Simulation summary

NaSnO5As (#15) was studied in PBE, where its volume of the conventional unit cell (Z = 4) equals 426.9 Å³.

Within PET-OMat-S (machine-learned potential), CuScOTe (#129) is found to have a conventional cell volume (Z = 2) of 137.6 Å³ and a volume per atom of 17.20 Å³.

Within r²SCAN+U, HgCo2O4 (P21/m) is found to have a cell volume V of 159.3 Å³ and a number of formula units Z of 2.

RuRhZnSn (F-43m) was studied in r2SCAN, where its unit cell volume (16 atoms) equals 237.8 Å³ and its volume per atom equals 14.86 Å³.

Cs3NaGe4 (cesium sodium germanide) (#63) was studied in r2SCAN, where its unit cell volume equals 1290 Å³ and its number of formula units Z equals 4.

HgCd4S4Se (#8) was studied in r2SCAN, where its volume of the unit cell (20 atoms) equals 523.3 Å³ and its volume per atom equals 26.16 Å³.

MgC2 (magnesium carbide) (#12) was studied in PBEsol, where its cell volume equals 142.2 Å³, its number of atoms in the cell equals 12 and its volume per atom equals 11.85 Å³.

Within PBE, CdCuO2 (cadmium copper oxide) (#160) is found to have a unit cell volume (hexagonal axes) of 170.7 Å³ and a number of atoms in the cell of 12.

Pt5Ge (platinum germanide) (#2) was studied in r2SCAN, where its cell volume V (6 atoms) equals 92.15 Å³.

Within rev-vdW-DF2, KO4Cl (#216) is found to have a volume of the conventional unit cell (24 atoms) of 420.3 Å³.

Within PBEsol, cubic GaSb is found to have a cell volume of 228.4 Å³ and a number of atoms in the cell of 8.

CO2 (#181) was studied in SevenNet-l3i5 (machine-learned potential), where its cell volume V (Z = 3) equals 75.31 Å³ and its volume per atom equals 8.367 Å³.

Within MACE-MPA-0 (machine-learned potential), Ba2SrGaO (barium strontium gallium oxide) (#123) is found to have a unit cell volume of 155.5 Å³ and a number of formula units Z of 1.

Within r²SCAN+D4, (H3O)NO3 (R3) is found to have a volume of the conventional unit cell (hexagonal axes, Z = 3) of 217.9 Å³.

Na2La2NCl5 (I4/mmm) was studied in rev-vdW-DF2, where its unit cell volume (Z = 2) equals 548.6 Å³.

Fe7Co (P-6m2) was studied in EAM (force field), where its unit-cell volume equals 93.90 Å³ and its number of atoms in the cell equals 8.